Computed values

Ba3Hf2Se7 in I4/mmm by r2SCAN+rVV10 → incompressibility 59 GPa
La2Pd3Zn4In in P-4m2 by r²SCAN → incompressibility 91 GPa
Nb2Al in P42/mnm by r²SCAN → incompressibility 167 GPa
PdTe in R-3m by r2SCAN+rVV10 → incompressibility 62 GPa
ThTeS in P4/nmm by r²SCAN → incompressibility 81 GPa
Sc2PdSn2 in C2/m by r²SCAN → incompressibility 89 GPa
ordered TiGe0.75Si0.25 in P21/m by r²SCAN → incompressibility 141 GPa
LiGaGeO4 in R-3 by r²SCAN → incompressibility 82 GPa
Hf5VSi4 in P4/m by r²SCAN → incompressibility 151 GPa
MnPtCu2 in P4/mmm by PET-OMat-S (machine-learned potential) → incompressibility 152 GPa
Be2Sc2CO3 in P21 by r²SCAN → incompressibility 143 GPa
Pb4Sn2TaSbO13 in P21 by r²SCAN → incompressibility 132 GPa